| compound | symmetry | case | method | remark | result |
|---|---|---|---|---|---|
| AgScPuS₄ | Imma | - | r2SCAN | - | b-axis hole effective mass 0.73 mₑ; effective hole mass along the crystallographic c axis 2.2 mₑ; hole effective mass along the a axis 4.6 mₑ |
| MgPt₂Cu | P4/mmm | - | r2SCAN | - | worst-axis ρ0λ 10.3 ×10⁻¹⁶ Ω m² |
| MnTiSe4 | C2/m | - | r2SCAN+rVV10 | - | elastic stiffness constant C46 -13.1 GPa |
| CdGeN₂ | Pna2₁ | Ge-on-Cd antisite defect (Ge_Cd) | r2SCAN with HSE06 band edges | further charges may be stable | (+1/+2) thermodynamic transition level above the valence band edge 2.19 eV; (+1/+2) thermodynamic transition level below the conduction band edge 0.07 eV; (0/+1) thermodynamic transition level above the valence band edge 2.25 eV; donor ionization energy (0/+1) 0.02 eV |
| Heusler Ir₂MnGa | - | - | r2SCAN | - | atomic volume 14 Å^3/atom |
| Au₂CuSb₄ | R3̄m | - | PET-OMat-S (machine-learned potential) | - | ΔEf 0.0 eV atom⁻¹ |
| C14H13N3 | P-1 | - | r2SCAN+rVV10 | - | atomic volume 9 Å^3/atom |
| alpha-SnO | P4/nmm | dilute Ru dopant | r2SCAN+rVV10 | it replaces Sn; with a chemical potential of 0.0 eV for the replaced atom | solution enthalpy referenced to the pure solute element 3.23 eV |